compound & symmetry & case & method & remark & result \\
\hline
Ga$_{2}$Mg$_{2}$SeS$_{4}$ & P$\bar{3}$m1 & N on the Se site (N$_\text{Se}$), in the growth that favours it most & r²SCAN+rVV10 with HSE06 band edges & further charges may be stable & formation energy with Fermi level at valence band top (charge 0) 3.27 eV; formation energy with Fermi level at valence band top (charge -1) 3.41 eV \\
Zr$_{2}$Sc & Immm & spin-orbit: if heavy & anisotropic Eliashberg theory in r²SCAN & - & superconducting temperature by anisotropic Eliashberg theory in r2SCAN, with any correction for spin-orbit coupling 9.0 K \\